First-principles data

PdSnSb (#216); BLYP; density of states N(E) averaged over approximately EF ± 0.2 eV 0.662 states/eV per atom; avg. Fermi velocity vF 7.086 10⁵ m/s
chalcopyrite copper indium sulfide, conduction-band electrons; r²SCAN + SOC (remark: The undoped crystal's own electrons and holes change the coefficient by 10 μV/K or more up to 10¹⁸ per cm³ at 600 K and up to 10¹⁹ at 900 K, and the second set's often at heavier doping and lower temperature too. Those values hang on the gap, and on giving electrons and holes the same relaxation time. r2SCAN usually makes a gap too narrow. HSE06 gives these bands a gap of 1.19 eV); thermoelectric power at 600 K and a carrier density of 1e+18 cm⁻³ -231 μV K⁻¹; thermoelectric power at 600 K and a carrier density of 1e+19 cm⁻³ -129 μV K⁻¹; thermoelectric power at 600 K and a carrier density of 1e+20 cm⁻³ -50 μV K⁻¹